Calculated properties

Formula	Space group	Theory	ε<sub>2</sub> at 0.5 eV excluding the intraband (Drude) term	ε<sub>2</sub> at 0.75 eV excluding the intraband (Drude) term	ε<sub>2</sub> at 1 eV excluding the intraband (Drude) term	ε<sub>2</sub> at 1.25 eV excluding the intraband (Drude) term	ε<sub>2</sub> at 1.5 eV excluding the intraband (Drude) term	ε<sub>2</sub> at 2 eV excluding the intraband (Drude) term
ScMo2Al	P4mm	r²SCAN	21	28	37	31	32	32